We ran DFT-PBEsol on cubic OVZr3 (Pm-3m, No. 221) and found that its average volume per atom is 16.9 Å³/atom.
We ran r2SCAN+rVV10 on K3VS4 (Pnma) and found that its electron effective mass me* along the a direction is 2.1 m_0, its effective electron mass in the c direction is 3.5 m_0 and its me* along b is 4.4 m_0.
We ran DFT-PBEsol on orthorhombic O2S3SeTe2Zn8 (Pmm2, No. 25) and found that its density of states within about 0.4 eV of the Fermi energy is 0.118 states/eV per atom.
When In2S3 (R-3c) (at 600 K) is calculated with DFT (r2SCAN), the percentage ratio of third-order to harmonic forces under classical thermal sampling is 26, the percentage contribution of four-phonon processes to the scattering of heat-carrying phonons is 14 and the percent of lattice heat conduction due to interband phonon tunneling is 15.
When Ag7Zn2Sn2 (Cm) is calculated with DFT (r2SCAN), the Fermi-level density of states g(EF) in the presence of SOC is 0.23 per eV per atom.
We ran DFT (r2SCAN) on trigonal Ga2PdPt2Y (P-3m1, No. 164) and found that its formation enthalpy is -1.01 eV atom⁻¹.
We ran DFT (r2SCAN) on tetragonal AuBaSc (P4/nmm, No. 129) and found that its Ba-site Vzz is -4.41 ×10²¹ V/m², its (Vxx − Vyy)/Vzz at the Ba site is 0.00, its Ba quadrupolar coupling magnitude is 25.1 MHz, its highest Ba NQR frequency is 12.6 MHz, its Sc-site Vzz is 2.18 ×10²¹ V/m² and its (Vxx − Vyy)/Vzz at the Sc site is 0.00.
We ran hybrid DFT (HSE06) on a gallium antisite on the selenium site in orthorhombic CaGa2Se4 (Fddd, No. 70) (site 32h at 0.0 0.09 0.25) (remark: further charges may be stable) and found that its (+3/+2) thermodynamic transition level above the valence band edge is 0.50 eV, its (+3/+2) thermodynamic transition level below the conduction band edge is 2.53 eV, its (+2/+1) thermodynamic transition level above the valence band edge is 1.16 eV, its (+2/+1) thermodynamic transition level below the conduction band edge is 1.88 eV, its (+1/-1) thermodynamic transition level above the valence band edge is 1.80 eV and its (+1/-1) thermodynamic transition level below the conduction band edge is 1.23 eV.
When P63/mmc Ti2AlN(0001) on R-3m B6As(01-12) is calculated with r2SCAN+rVV10, the minimum interfacial distance is 2.28 Å and the interfacial dipole shift is 0.60 eV.
We ran hybrid DFT (HSE06) on a neutral Al vacancy in RuPtZnAl (F-43m) (32-atom cell, from the pure elements) (remark: doubtful: it includes the strain energy of another functional's geometry) and found that its defect formation enthalpy ΔHf is 4.89 eV.
When a zirconium-for-lutetium substitution in tetragonal LuO4Ta (I4_1/a, No. 88) is calculated with r2SCAN with HSE06 band edges, the (+1/0) thermodynamic transition level above the valence band edge is 4.94 eV and the (+1/0) thermodynamic transition level below the conduction band edge is 1.07 eV.
We ran DFT (r2SCAN) on tetragonal GaPd2Ta (P4/mmm, No. 123) and found that its average QTAIM atomic volume of Pd is 17.0 Å³, its average QTAIM atomic volume of Ta is 14.9 Å³ and its average QTAIM atomic volume of Ga is 11.8 Å³.
We ran DFT (r2SCAN) on KGaSnSeS3 (P1) (remark: without LO-TO splitting) and found that its highest Γ-point phonon frequency is 365 1/cm.
When orthorhombic AuInSrZn2 (Imm2, No. 44) is calculated with DFT (r2SCAN), the computed electronic band gap is 0.00 eV.
When monoclinic Cl8H2TcTl (C2/m, No. 12) is calculated with r2SCAN+rVV10, the Pugh's ratio B/G is 1.60, the longitudinal sound velocity vL is 2.61 km/s, the speed of sound (transverse waves) is 1.52 km/s, the mean sound speed is 1.69 km/s, the Debye temperature (ΘD) is 176 K and the lower limit of lattice thermal conductivity is 0.38 W/(m K).
We ran DFT (r2SCAN) on monoclinic B3Ni4 and found that its single-crystal elastic constant C46 is -10.5 GPa.